Simulation summary

brannerite-type ZnV2O6 in C2/m by r2SCAN+U => volume of the conventional unit cell 199.8 Å³, number of atoms in the cell 18
Sc3B5Bi in P-6m2 by r2SCAN => volume of the conventional unit cell 237.4 Å³, number of formula units Z 2, volume per atom 13.19 Å³
Ba7Ca16CdBr48 in Cm by r2SCAN0 => volume of the conventional unit cell 5298 Å³, number of formula units Z 2, volume per atom 36.79 Å³
RuIrCu in P4/nmm by LDA => volume of the conventional unit cell 76.18 Å³, number of atoms in the cell 6
Na6CuS4 in P6_3mc by PBEsol => volume of the conventional unit cell (22 atoms) 457.2 Å³
Ta3SnPb2Se6 in P-62m by HSE06 => volume of the conventional unit cell 289.3 Å³, number of formula units Z 1
MoWFe8 in Cmmm by PBEsol (remark: doubtful: it relaxed to a cell whose proportions differ from the given one's by over 8%) => volume of the conventional unit cell 237.2 Å³, number of formula units Z 2
Zn3(PO4)2 in R-3m by PBEsol => volume of the conventional unit cell (hexagonal axes, 39 atoms) 386.9 Å³
SnWO5 in Pmm2 by MACE-MPA-0 (machine-learned potential) => volume of the conventional unit cell (14 atoms) 204.0 Å³, volume per atom 14.57 Å³
Pt3Si2 in Cmcm by PBEsol => volume of the conventional unit cell (Z = 4) 297.7 Å³, volume per atom 14.88 Å³
La2PdIn2 in C2/m by r2SCAN => volume of the conventional unit cell (Z = 4) 580.2 Å³
Ga6BAs7 in R3m by PET-MAD-S 1.6 (machine-learned potential) => volume of the conventional unit cell (hexagonal axes, 42 atoms) 900.5 Å³
BaInSn in P6_3/mmc by r2SCAN => volume of the conventional unit cell 419.9 Å³, number of atoms in the cell 12, volume per atom 34.99 Å³
tetragonal TlS in I4/mcm by revTPSS => volume of the conventional unit cell (Z = 8) 414.4 Å³
VWN2 in Pmm2 by PET-OMat-S (machine-learned potential) => volume of the conventional unit cell 38.15 Å³, number of atoms in the cell 4, volume per atom 9.536 Å³
CsSr2As in R-3m by r2SCAN+rVV10 => volume of the conventional unit cell (hexagonal axes) 659.4 Å³, number of atoms in the cell 12
Ar4CsKTe in R3m by r2SCAN => volume of the conventional unit cell (hexagonal axes) 1041 Å³, number of formula units Z 3, volume per atom 49.58 Å³
Ag2CdGeTe4 in I-42m by MS0 => volume of the conventional unit cell 504.1 Å³, number of formula units Z 2
YBiPoSe2 in P6_3mc by optB86b-vdW => volume of the conventional unit cell (Z = 2) 306.3 Å³, volume per atom 30.63 Å³
Cs2Ni2CrS4 in Cmcm by PBE => volume of the conventional unit cell (Z = 4) 953.3 Å³
CsLiCuAgBr4 in C2 by HSE06 (remark: doubtful: two programs disagree under PBEsol) => volume of the conventional unit cell (Z = 2) 550.9 Å³
SnWO3 in R3m by r2SCAN+rVV10 => volume of the conventional unit cell (hexagonal axes, 90 atoms) 1359 Å³
HfNb3C4 in Pm-3m by r2SCAN => volume of the conventional unit cell 92.14 Å³, number of formula units Z 1
AuIn11Si12Se36 in C2 by r2SCAN+rVV10 => volume of the conventional unit cell (120 atoms) 2995 Å³
Ga in Cmcm by PET-OMat-S (machine-learned potential) => volume of the conventional unit cell (4 atoms) 77.02 Å³
HfRhGe in P-62m by PBEsol => volume of the conventional unit cell (Z = 3) 144.0 Å³
Ga3AlAs2Sb2 in P3m1 by PBE => volume of the conventional unit cell (8 atoms) 213.8 Å³
BaPbH6 in R-3m by PBEsol => volume of the conventional unit cell (hexagonal axes, Z = 3) 316.0 Å³
RhCuAl in P4mm by r2SCAN => volume of the conventional unit cell (12 atoms) 152.4 Å³
Cs2RbAsCl6 in Fm-3m by r2SCAN+rVV10 => volume of the conventional unit cell 1340 Å³, number of atoms in the cell 40
La2PdPt3Al2 in P3m1 by r2SCAN => volume of the conventional unit cell 166.4 Å³, number of formula units Z 1, volume per atom 20.80 Å³
RbIrSe2 in R-3m by PBEsol => volume of the conventional unit cell (hexagonal axes) 280.9 Å³, number of formula units Z 3, volume per atom 23.41 Å³